Computed values

compound  symmetry  case  functional  result
YPtAl  P2₁/m  -  r2SCAN  ρλ product along the least favorable axis 47.3 ×10⁻¹⁶ Ω m²
Ti₅Mo₄  P-3m1  -1.2% isotropic strain within the (10-10) plane  r2SCAN  c 7.850 angstrom; volumetric mass density 7.233 g/cc; mean NN distance 2.504 angstrom; smallest first-neighbour distance of titanium 2.488 angstrom; largest Ti–ligand distance in the first coordination shell 3.261 angstrom; lattice strain Δd/d0 of the (10-10) planes 1.288 %
Ba2MoO5  Pna21  -  r2SCAN  bulk modulus (K) 63.0 GPa
Li₄CrWPo₂O₁₂  P1  -  r2SCAN  occupation n_2p per O atom 4.9; occupied O 2p band center relative to the valence band maximum -2.52 eV